When Mg2SeS [P4/mmm] is calculated with HSE06 (remark: doubtful: it includes the strain energy of another functional's geometry), the energy relative to the composition-weighted average of MgSe and MgS in their Fm-3m forms is 22.15 meV per atom.